Simulation summary

Compound & Symmetry & Functional & Remark & Net moment [μB/formula unit] \\
\hline
Ca2MnF6 & P42/mnm & r2SCAN+U & the magnetic order is undecided & 5.00 \\
scandium oxide chloride & Pmmn & vdW-DF3-opt2 & - & 0.00 \\
MgPdO3 & R-3 & r2SCAN+rVV10 & - & 0.00 \\
Rb2La2PaS6 & C2/m & r2SCAN+rVV10 & - & 1.00 \\
cobalt(II,III) sulfide & P-3m1 & r²SCAN & - & 3.00 \\
CaMn4Al8 & I4/mmm & GGA-PBEsol & - & 0.00 \\
yttrium orthoniobate & I4_1/amd & r²SCAN & - & 0.00 \\
CoPt3Ni2 & C2/m & MS1 & another spin order may be lower & 4.64 \\
Hf4In2C3Sb2 & P-3m1 & r2SCAN+rVV10 & - & 0.00 \\
Na2C2O4 & I41/amd & r²SCAN & - & 0.00 \\
Cu2RuS3 & I4/mmm & r2SCAN+rVV10 & the magnetic order is undecided & 0.00 \\
Li3Ni4NbO8 & C2/m & r2SCAN+U & - & 4.0 \\